Calculated properties

amorphous Si27Al12.1O38.4N22.5 by r2SCAN meta-GGA (remark: a learned potential made the glass) → DC dielectric constant 6.957
ordered MgS0.5Te0.5 (P3m1), pressure: 1 GPa by PET-OMAD-S (machine-learned potential) → average volume per atom 27 Å³/atom
Sc2IrCo (Fm-3m), (110) surface, 4.4 Å film by HSE06 hybrid DFT (remark: doubtful) → work function Φ 3.3 eV
barium rhodium nitride (Ba2RhN2) (I4/mmm), (110) surface, outermost layer Ba2RhN2, subsurface Ba2RhN2 by r2SCAN meta-GGA → mean in-plane tensile surface stress 1.1 N/m
C6H14N4O2 (C2/c) by r²SCAN+rVV10 → EFG Vzz (O) 12.0 ×10²¹ V/m², asymmetry parameter of the electric field gradient at O 0.99, modulus of the oxygen nuclear quadrupole coupling e²Qq/h 7.45 MHz, highest zero-field quadrupole resonance frequency of the O nuclei 1.97 MHz
strontium calcium tantalum oxide (Sr2CaTaO6) (P21/c) by r2SCAN meta-GGA → elastic modulus c44 60.5 GPa, elastic modulus c55 52.0 GPa, elastic modulus c66 58.6 GPa, elastic modulus c15 2.1 GPa, elastic modulus c25 -10.9 GPa, elastic modulus c35 13.3 GPa
MoSb2O6 (Fmm2) by r²SCAN+U → shear modulus 31 GPa, elastic modulus (E) 75 GPa
Li2NaAuO (P4/mmm) by SOGGA11 → Debye temperature (elastic) 300.7 K